Computed values

crystal  space group  system  functional  result
gamma-Ti3O5  -  oxygen 1s core state, reference: IrO2, in space group 136  DFT (r2SCAN)  XPS binding energy referenced to EF 530.53 eV; core-level shift (CLS) 0.53 eV; initial-state BE shift -0.01 eV; screening contribution to ΔEB 0.54 eV
BaAlGeF  P4/nmm  barium 3d5/2 core state  hybrid DFT (HSE06)  XPS binding energy referenced to EF 776.11 eV
Sr-In compound SrIn3  P63/mmc  strontium 3d5/2 core state  hybrid DFT (HSE06)  XPS binding energy referenced to EF 132.16 eV
L10 CuAu  -  gold 4f core state, reference: gold, in space group 225  DFT (r2SCAN)  XPS binding energy referenced to EF 84.30 eV; core-level shift (CLS) 0.30 eV; initial-state BE shift 0.35 eV; screening contribution to ΔEB -0.05 eV
Y2Mo3Si4  P21/c  Y 3d5/2 core level  hybrid DFT (HSE06)  XPS binding energy referenced to EF 154.45 eV
silver tin selenide (Ag2SnSe3)  Imm2  selenium 3d core state, reference: 2H-NbSe2, in space group 194  DFT (r2SCAN)  XPS binding energy referenced to EF 54.09 eV; core-level shift (CLS) 0.99 eV; initial-state BE shift 0.71 eV; screening contribution to ΔEB 0.28 eV
Fe2P-type Pt2Ge  -  germanium 3d core state, reference: germanium, in space group 227  DFT (r2SCAN)  XPS binding energy referenced to EF 29.39 eV; core-level shift (CLS) 0.03 eV; initial-state BE shift 0.35 eV; screening contribution to ΔEB -0.32 eV
CrGe  P213  Ge 3d core level, reference: germanium, in space group 227  DFT (r2SCAN)  XPS binding energy referenced to EF 28.83 eV; core-level shift (CLS) -0.53 eV; initial-state BE shift -0.16 eV; screening contribution to ΔEB -0.38 eV
Ni20Sn3B6  Fm-3m  Ni 2p core level, reference: NiAl, in space group 221  DFT (r2SCAN)  XPS binding energy referenced to EF 852.51 eV; core-level shift (CLS) -0.29 eV; initial-state BE shift -0.07 eV; screening contribution to ΔEB -0.21 eV
lanthanum antimonide (La2Sb)  I4/mmm  antimony 3d core state, reference: antimony, in space group 166  DFT (r2SCAN)  XPS binding energy referenced to EF 527.43 eV; core-level shift (CLS) -0.77 eV; initial-state BE shift -1.00 eV; screening contribution to ΔEB 0.23 eV
Au3In  Pmmn  In 3d core level, reference: indium, in space group 139  DFT (r2SCAN)  XPS binding energy referenced to EF 444.18 eV; core-level shift (CLS) 0.28 eV; initial-state BE shift 0.18 eV; screening contribution to ΔEB 0.10 eV
Rh-Sn compound Rh2Sn  Pnma  rhodium 3d core state, reference: rhodium, in space group 225  DFT (r2SCAN)  XPS binding energy referenced to EF 306.52 eV; core-level shift (CLS) -0.68 eV; initial-state BE shift -0.82 eV; screening contribution to ΔEB 0.14 eV